Simulation summary

formula; space group; method; result
Na3LiMn2O6; C2/m; r2SCAN+U; "cell volume 233.3 Å³; number of atoms in the cell 24"
Pd3Ag; Cmmm; DFT (r2SCAN); "cell volume (Z = 2) 123.5 Å³; volume per atom 15.44 Å³"